Calculated properties

Co₇Cu [Fm3̄m] by BEEF-vdW -> unit-cell volume 357.6 Å³, number of atoms in the cell 32, volume per atom 11.18 Å³
Sn₄SbP₂ [R3̄m] by DFT (PBEsol) -> unit cell volume (hexagonal axes) 515.3 Å³, number of atoms in the cell 21
AgCu₄In [F4̄3m] by DFT (LDA) -> conventional cell volume (24 atoms) 321.5 Å³
2H-SiC by PET-OMAD-S (machine-learned potential) -> unit cell volume 41.42 Å³, number of formula units Z 2
Au₂Cu₃ [R3̄m] by EAM (force field) -> unit-cell volume (hexagonal axes) 213.5 Å³, number of atoms in the cell 15
Cs₂VI₅Br [I4mm] by SevenNet-0 (machine-learned potential) (remark: doubtful: it relaxed to a cell whose proportions differ from the given one's by over 8%) -> volume of the unit cell (Z = 2) 821.9 Å³
WO2 [Pbcn] by r2SCAN+U -> cell volume V 280.3 Å³, number of atoms in the cell 24
TaCoAl₅ [P4/mmm] by DFT (PBEsol) -> cell volume V 105.7 Å³, number of formula units Z 1
RhNiAgIr₃ [Amm2] by DFT (r2SCAN) -> volume of the unit cell (12 atoms) 171.0 Å³, volume per atom 14.25 Å³
SnSbSe [R3̄m] by r2SCAN+rVV10 -> unit cell volume (hexagonal axes) 536.4 Å³, number of formula units Z 6
RbPt2Te3 [R-3m] by r2SCAN+rVV10 -> conventional cell volume (hexagonal axes, 36 atoms) 1103 Å³
Zr2FeP2 [P63mc] by r2SCAN+rVV10 -> unit cell volume (Z = 2) 159.9 Å³
Zn₂Si₂PSb₃ [C2] by hybrid DFT (HSE06) -> unit cell volume 402.2 Å³, number of formula units Z 2, volume per atom 25.14 Å³
Nb9As4S8 [P-62m] by B3LYP -> volume of the unit cell 388.7 Å³, number of formula units Z 1
Fe₅Ni [P4/mmm] by HISS (remark: not the ground state) -> cell volume V 74.34 Å³, number of formula units Z 1
trirutile CuTa₂O₆ by DFT (r2SCAN) -> cell volume 204.3 Å³, number of atoms in the cell 18